Calculated properties

formula, symmetry, case, theory, remark, result
ordered Hf0.5Zr0.5O2, "Pc, #7", "yttrium–tungsten complex (Y_Zr–W_Hf), an ordered alloy", PBE0, some electrons of W_Hf–Y_Zr(-5) may be the host's own; some electrons of W_Hf(-4) may be the host's own, complex binding energy for W_Hf (q = -4) + Y_Zr (q = -1) -> (W_Hf-Y_Zr) (q = -5) (positive = bound) -0.36 eV
hafnium dioxide (HfO2), "Pca21, #29", tantalum–scandium complex (Ta_Hf–Sc_Hf), r²SCAN, some electrons of Sc_Hf–Ta_Hf(-6) may be the host's own; Sc_Hf–Ta_Hf(-6) may not be converged; some electrons of Ta_Hf(-5) may be the host's own; Ta_Hf(-5) may not be converged, complex binding energy for Sc_Hf (q = -1) + Ta_Hf (q = -5) -> (Sc_Hf-Ta_Hf) (q = -6) (positive = bound) -0.64 eV
wurtzite ZnO, P63mc, Ga on Zn's site next to a vacancy of O, HSE, -, complex binding energy for Fermi level at the valence band maximum (positive = bound) -1.14 eV; complex binding energy for Fermi level in the middle of the gap (positive = bound) -1.14 eV; complex binding energy for Fermi level at the conduction band minimum (positive = bound) -0.41 eV; complex binding energy for neutral defects (positive = bound) -0.41 eV
beta-Ga2O3, C2/m, Hf on Ga's site next to Mg on Ga's site, HSE, -, complex binding energy for Fermi level at the host's own trapped hole's level (positive = bound) 0.09 eV; complex binding energy for Fermi level in the middle of the gap (positive = bound) 0.56 eV; complex binding energy for Fermi level at the conduction band minimum (positive = bound) 0.56 eV; complex binding energy for neutral defects (positive = bound) 3.95 eV
diamond-cubic Ge, Fd-3m, B on Ge's site next to interstitial Li, HSE, -, complex binding energy for B_Ge (q = -1) + Li_i (q = +1) -> (B_Ge-Li_i) (q = 0) (positive = bound) 0.31 eV
indium gallium zinc oxide (InGaZnO4), "P2/m, #10", "zinc–hafnium complex (Zn_Ga–Hf_In), an ordered alloy", r²SCAN, -, complex binding energy for Hf_In (q = +1) + Zn_Ga (q = 0) -> (Hf_In-Zn_Ga) (q = +1) (positive = bound) 0.06 eV; complex binding energy for Hf_In (q = +1) + Zn_Ga (q = -1) -> (Hf_In-Zn_Ga) (q = 0) (positive = bound) 0.35 eV
diamond cubic elemental silicon, -, hydrogen–selenium complex (H_i–Se_Si), HSE, -, complex binding energy for Se_Si (q = 0) + H_i (q = +1) -> (Se_Si-H_i) (q = +1) (positive = bound) 1.97 eV; complex binding energy for Se_Si (q = +1) + H_i (q = -1) -> (Se_Si-H_i) (q = 0) (positive = bound) 1.56 eV
baddeleyite (zirconium oxide), -, titanium–calcium complex (Ti_Zr–Ca_Zr), HSE, the host may rearrange around Ca_Zr–Ti_Zr(+1); a lower state of Ca_Zr–Ti_Zr(+1) may be missing; the host may rearrange around Ca_Zr(0); the host may rearrange around Ti_Zr(+2), complex binding energy for Fermi level at the host's own trapped hole's level (positive = bound) 0.81 eV